the (001) monoclinic HO2Y surface was studied in band alignment in G0W0 (on r2SCAN's bands), where its surface ionization energy (G0W0) equals 6.21 eV and its surface EA (G0W0) equals -0.32 eV. Within band alignment in G0W0 (on r2SCAN's bands), the (001) surface of CrVO4-type InPO4 in Cmcm is found to have a surface ionization energy (G0W0) of 7.89 eV and a surface EA (G0W0) of 2.17 eV. Within band alignment in G0W0 (on r2SCAN's bands), the (11-20) surface of ScIn3S6 in R3 (atoms: as cut) is found to have a surface ionization energy (G0W0) of 7.57 eV and a surface EA (G0W0) of 5.10 eV. the (011) PtRb2Te2 surface in Immm was studied in band alignment in G0W0 (on r2SCAN's bands), where its surface ionization energy (G0W0) equals 4.20 eV and its G0W0 electron affinity of the most stable surface equals 2.10 eV.